crystal; symmetry; functional; non-polar reference's energy above the crystal [meV/atom]
Na2Mo3Te3O16; C2; r2SCAN; 523